Simulation summary

[r²SCAN] Sr2P in R-3m: unit cell volume (hexagonal axes) = 374.0 Å³, number of formula units Z = 3
[PET-OMat-S (machine-learned potential)] AuHg2GaTe4 in I-42m: unit cell volume = 543.2 Å³, number of formula units Z = 2
[GGA-PBEsol] Ag6TaNbS8 in P-4m2, #115: unit cell volume = 419.5 Å³, number of formula units Z = 1
[r²SCAN] Zn2Co3AlS8 in P-43m, #215: unit cell volume = 908.3 Å³, number of atoms in the cell = 56
[AM05] Al3Rh2 in P-3m1: unit cell volume = 76.65 Å³, number of atoms in the cell = 5
[r²SCAN] CaMg2Ag2 in I4/mmm: unit cell volume = 232.6 Å³, number of formula units Z = 2
[GGA-PBEsol] ScTaInC in P-6m2: unit cell volume = 130.0 Å³, number of formula units Z = 2, volume per atom = 16.25 Å³
[LDA] AuAg2In in P4/mmm, #123: unit cell volume (4 atoms) = 68.11 Å³
[HSE] MgBe2H6 in P-31m, #162: unit cell volume = 61.11 Å³, number of formula units Z = 1, volume per atom = 6.790 Å³
[r²SCAN] Co3B2 in Pmmn, #59: unit cell volume (Z = 16) = 664.8 Å³
[r²SCAN] Ho14Si4As13 in P-3m1: unit cell volume (Z = 1) = 722.9 Å³
[HSE06+D3] In2AsP in I-42d, #122: unit cell volume = 415.8 Å³, number of formula units Z = 4
[r²SCAN] EuMgAs2 in P63/mmc, #194: unit cell volume = 192.2 Å³, number of formula units Z = 2
[PET-MAD-S 1.6 (machine-learned potential)] SnCl2F in I4/mmm, #139: unit cell volume (16 atoms) = 482.8 Å³
[PET-OMat-S (machine-learned potential)] B2NP in P3m1, #156: unit cell volume (4 atoms) = 35.22 Å³
[MACE-MPA-0 (machine-learned potential)] SiC in P-6m2, #187: unit cell volume (2 atoms) = 19.25 Å³